First-principles data

compound; symmetry; case; functional; result
Al₃La₆S₁₄; No. 143; -; r2SCAN; DOS at the Fermi level 0.39 per eV per atom
Sc6IrZn5; Cmmm; 193Ir Mössbauer spectrum; r2SCAN; Ir isomer shift δ (vs. Ir metal) 1.86 mm/s